Simulation summary

Crystal  Space group  Functional  Result  lab value
W2Os  I4/mcm  DFT (PBE)  D_calc 18.86 g/cm³; formation energy ΔEcp relative to the most competing phases 289 meV per atom; atomisation energy per atom 8.14 eV atom⁻¹; density of states at the Fermi level 1.00 per eV per atom  -
NiS  P42/mmc  DFT (PBEsol)  D_calc 4.934 g/cm³; mean nearest-neighbor separation 2.170 Å; a-axis lattice constant 3.275 Å; unit-cell edge length c 5.695 Å; average Ni-site bond length (4 nearest neighbors) 2.170 Å  NiS (millerite, R3m): density 5.5 g/cm³ (specific gravity)
MgOsSi  I4mm  DFT (r2SCAN)  D_calc 9.24 g/cm³; formation energy ΔEcp relative to the most competing phases 57 meV per atom; atomisation energy per atom 5.13 eV atom⁻¹  -
SnCl3  R-3  DFT (r2SCAN)  D_calc 3.37 g/cm³; formation energy ΔEcp relative to the most competing phases 27 meV per atom; atomisation energy per atom 2.89 eV atom⁻¹  -